Calculated properties

formula	space group	theory	remark	result
Cu2MoCl6	R-3	SOGGA	another spin order may be lower	total magnetic moment per formula unit 2.00 μB
Zr2Ru3Sb2	R3m	r2SCAN+rVV10	-	magnetic moment per formula unit 0.00 μB
Mn6FeGaN2	Fm-3m	r2SCAN	other calculations of this phase find no net moment	magnetic moment 22.57 μB/formula unit
HfTa2B7	P-1	r2SCAN	-	net moment per formula unit 0.00 μB
YPd2In	Fm-3m	r2SCAN	-	magnetic moment per formula unit 0.00 μB
WB4	R-3m	r2SCAN+rVV10	-	magnetic moment 0.00 μB/formula unit
Mg4NiGe	P4/nbm	PBEsol	-	net magnetic moment 0.00 μB/formula unit
Ta2Mn2Fe2Si5	Ibam	r2SCAN	-	total magnetic moment 0.00 μB/formula unit
ZnGa23Nb5PO48	P1	r2SCAN	the magnetic order is undecided	total magnetic moment 1.00 μB per formula unit
2H-InSe	P6_3/mmc	LDA	-	magnetic moment 0.00 μB per formula unit
TaBe2C2	P-3m1	r2SCAN	-	magnetic moment 0.00 μB/formula unit
KMn2H5	Cmmm	r2SCAN	-	total spin moment per formula unit 0.00 μB